Calculated properties

| Crystal | Symmetry | Method | Remark | Result |
|---|---|---|---|---|
| ZrTi3Si2Ge2 | Pm, no. 6 | PET-OMAD-S (machine-learned potential) | - | cell volume 126.2 Å³; number of formula units Z 1; volume per atom 15.78 Å³ |
| clinopyroxene MgGeO3 | C2/c, no. 15 | PBEsol | - | cell volume 436.1 Å³; number of formula units Z 8 |
| SrOs2O6 | P-31m, no. 162 | SevenNet-l3i5 (machine-learned potential) | - | cell volume 129.5 Å³; number of atoms in the cell 9; volume per atom 14.39 Å³ |
| Sc2Se2Te | Immm, no. 71 | PBEsol | - | cell volume 258.0 Å³; number of atoms in the cell 10 |
| MnCoNiAs | P4/nmm, no. 129 | PBE | - | cell volume (8 atoms) 99.28 Å³ |
| Cu2GaAlO4 | C2/m | SevenNet-l3i5 (machine-learned potential) | - | cell volume 172.4 Å³; number of atoms in the cell 16; volume per atom 10.77 Å³ |
| Dy3Cr2B2C3 | I4/mmm, no. 139 | PBE | - | cell volume 275.6 Å³; number of atoms in the cell 20 |
| Ba2NbSnO6 | I4/m, no. 87 | r2SCAN | - | cell volume 297.2 Å³; number of formula units Z 2; volume per atom 14.86 Å³ |
| Ti4GaC2As | P-6m2, no. 187 | PBEsol | - | cell volume 105.1 Å³; number of atoms in the cell 8 |
| GaAl3N3As | Pm, no. 6 | r2SCAN+D3(BJ) | - | cell volume 103.9 Å³; number of atoms in the cell 8; volume per atom 12.99 Å³ |
| KICl2 | R-3m, no. 166 | r2SCAN | - | cell volume (hexagonal axes, 12 atoms) 390.8 Å³ |
| CdSiP2 | I-42d, no. 122 | vdW-DF3-opt2 | - | cell volume 340.0 Å³; number of formula units Z 4; volume per atom 21.25 Å³ |
| CSe2 | Pnma, no. 62 | HSE06+D3 | - | cell volume (12 atoms) 401.9 Å³ |
| BaHfSeS2 | P2_12_12_1, no. 19 | r2SCAN+rVV10 | - | cell volume (Z = 4) 509.0 Å³ |
| MnRhO4 | Cmmm, no. 65 | r2SCAN | - | cell volume (12 atoms) 117.7 Å³ |
| CdSnAsP | Cc | r2SCAN+rVV10 | - | cell volume (16 atoms) 424.5 Å³ |
| fluorite-type LuH2 | Fm-3m, no. 225 | PBEsol | - | cell volume (Z = 4) 121.7 Å³ |
| Na3NbS4 | P-43m, no. 215 | r2SCAN | - | cell volume 327.6 Å³; number of atoms in the cell 8 |
| η-carbide Nb3Cr3C | - | r2SCAN | - | cell volume 1520 Å³; number of formula units Z 16 |
| In8TeS3Se4 | P3m1, no. 156 | PBE+D3(BJ) | - | cell volume (16 atoms) 463.3 Å³; volume per atom 28.96 Å³ |
| BaInAu2Zn | I-4m2, no. 119 | optB86b-vdW | - | cell volume (Z = 2) 245.2 Å³ |
| NiO | F-43m, no. 216 | rSCAN | doubtful | cell volume 87.52 Å³; number of atoms in the cell 8; volume per atom 10.94 Å³ |
| KCr2O2N | R-3m | r2SCAN | - | cell volume (hexagonal axes, 18 atoms) 198.0 Å³ |
| Pb8Zr4Ti3SiO24 | I4mm, no. 107 | r2SCANh | - | cell volume 1044 Å³; number of formula units Z 2; volume per atom 13.05 Å³ |